Calculated properties

When ScSbO4 (space group P2/c) is calculated with r²SCAN, the ion-clamped dielectric constant is 4.18, the min. optical phonon freq. (Γ point) is 166 cm^-1 and the highest zone-centre phonon wavenumber with the longitudinal-optical (LO) correction is 798 cm^-1.